DFT results

At the r²SCAN+U level, gamma-iron(II) orthosilicate shows a density of 4.82 g/cm³. Measurements on Fe2SiO4 (Fd-3m) find a density of 4.848 g/cm³ (spinel, from X-ray cell). At the DFT-r2SCAN level, rhombohedral lanthanum actinium gallium oxide (LaAcGa2O6) (space group R32, No. 155) shows a density of 8.27 g/cm³, an energy above competing phases of 6 meV/atom and a cohesive energy of 5.98 eV/atom. At the r²SCAN+rVV10 level, hexagonal rubidium thorium fluoride (Rb2ThF6) (space group P-62m, No. 189) shows a density of 5.63 g/cm³ and a cohesive energy of 5.41 eV/atom. According to r²SCAN+rVV10, ScSn2F7 (space group Cmcm) has a density of 3.87 g/cm³, an energy above competing phases of 66 meV/atom and a cohesive energy of 4.84 eV/atom. At the r²SCAN+rVV10 level, rhombohedral thallium lutetium sulfide (TlLuS2) (space group R-3m, No. 166) shows a density of 7.45 g/cm³. At the DFT-r2SCAN level, hexagonal vanadium cobalt boride (V2CoB6) (space group P6/mmm, No. 191) shows a density of 5.37 g/cm³, an energy above competing phases of 139 meV/atom, a cohesive energy of 6.14 eV/atom and a states at Fermi level of 0.49 per eV per atom. According to DFT-r2SCAN, monoclinic copper manganese fluoride (CuMn2F6) (space group C2, No. 5) has a density of 4.35 g/cm³ and a cohesive energy of 4.25 eV/atom. At the DFT-PBE level, rhombohedral lutetium trichloride (space group R-3, No. 148) shows a density of 3.40 g/cm³, an energy above competing phases of -1095 meV/atom and a cohesive energy of 4.40 eV/atom. Experiment gives LuCl3 (C2/m) a density of 3.98 g/cm³.